Simulation summary

compound & symmetry & case & method & solution energy of As on the C site [eV] & solution energy of As on the C site at saturation [eV] & volume change per As atom substituting for C [Å3] \\
\hline
rhombohedral C3 Ga2 V5 & R-3m & dilute As solute & r²SCAN & 3.41 & 4.15 & 13.1 \\